DFT results

Formula & Symmetry & Method & ε_∞ (scissor-corrected to the HSE06 gap) & Static dielectric constant ε_0 with a scissor correction to the HSE06 gap \\
\hline
tetragonal Ag₂AlInSe₄ & I4̄, No. 82 & PBEsol, with the gap widened to HSE06's & 6.8 & 9.6 \\
monoclinic AsBe₂P₃Si₂ & C2, No. 5 & PBEsol, with the gap widened to HSE06's & 8.7 & 9.8 \\